Q: What does r²SCAN give for the V_O⁰ defect in IrCrO₄ (Cmmm)?
A: The M_tot(with vacancy) − M_tot(pristine) is -0.47 μB.

Task: estimate the r²SCAN result for the V_In⁰ defect in In₂Si₂O₅ (Fm-3m).
Answer: M_tot(with vacancy) − M_tot(pristine) 0.00 μB

Task: estimate the r2SCAN+rVV10 result for a neutral Cd vacancy in Cd5TeSe4 (Imm2).
Answer: M_tot(with vacancy) − M_tot(pristine) 0.00 μB

Task: estimate the r²SCAN result for the V_Hf⁰ defect in PtHfCa (P4/nmm).
Answer: M_tot(with vacancy) − M_tot(pristine) 0.00 μB